Calculated properties

Fr1 Gd1 S2 (R-3m, No. 166) by r2SCAN+rVV10 → splitting between the top valence band and the next same-spin band 0.00 eV